Task: estimate the DFT-HSE06 result for tetragonal MgTiMoO$_{6}$ in P4$_{2}$nm, No. 102.
Answer: calculated band gap 2.6 eV

Task: estimate the r²SCAN+rVV10 result for monoclinic RaSrAs$_{6}$ in Cm, No. 8.
Answer: calculated band gap 0.0 eV

Task: estimate the GW (G0W0 from r²SCAN) result for monoclinic SiSeS in P2$_{1}$/c, No. 14.
Answer: calculated band gap 4.5 eV

Q: What does r²SCAN+D4 give for rhombohedral Sb$_{2}$S$_{2}$Te in R-3m, No. 166 ((0001)-plane biaxial strain: -0.75%)?
A: The calculated band gap is 1.0 eV.